{"compound": "strontium vanadium nitride (Sr2VN3)", "space_group": "C2/c", "method": "DFT (r2SCAN)", "calculated band gap [eV]": 1.87}
{"compound": "cesium calcium tin bromide (Cs2CaSnBr6)", "space_group": "Fm-3m", "method": "r²SCAN+rVV10", "field gradient Vzz (Cs) [×10²¹ V/m²]": 0.00, "field gradient Vzz (Ca) [×10²¹ V/m²]": 0.00, "field gradient Vzz (Sn) [×10²¹ V/m²]": 0.00, "field gradient Vzz (Br) [×10²¹ V/m²]": 13.9, "field gradient's asymmetry (Br)": 0.00, "quadrupole coupling size (Br) [MHz]": 104}
{"compound": "VCrIrPt intermetallic", "space_group": "Pmmm", "method": "DFT (r2SCAN)", "resistivity times mean free path along worst axis [×10⁻¹⁶ Ω m²]": 11.3, "spin polarisation of current [%]": -19}
{"compound": "cadmium tin sulfide (CdSn2S3)", "space_group": "Imm2", "system": "2D sheet, 1L", "method": "hybrid DFT (HSE06)", "calculated smallest direct gap [eV]": 1.825}